DFT results

Q: What does HSE06+D3 give for monoclinic C20H28Br2O4 [P2_1/c, monoclinic]?
A: The theoretical band gap is 5.03 eV.

Task: estimate the Boltzmann equation in r2SCAN, with Al's mass set to 69.7 result for CuAu-ordered GaAlN2 [P-4m2, tetragonal] (temperature: 300, grain: 20, mass of: Al, mass: 69.7).
Answer: mean lattice thermal conductivity in grains of 20 nm at 300 K by the Boltzmann equation in r2SCAN, with one element's mass changed 22.53 W/(m K)

Q: What does HSE give for Ba4ZrTi3O12 [R-3m]?
A: The electronic permittivity is 4.41, the refractive index is 2.10, the birefringence is 0.067, the reflectance below the gap is 0.126 and the electronic polarisability is 35.9 Å³ per formula unit.

Q: What does GGA-PBEsol give for a slab model of the (101) surface of Au2SiTe4 (approximately 10 Å thick, indexed in the ordered unit cell, with Se on the outermost Te sites)?
A: The work function is 5.14 eV.